DFT results

inverse Heusler CoFe2Si, (110) surface plane by r²SCAN → adsorption energy of whole NH3 in r2SCAN -0.86 eV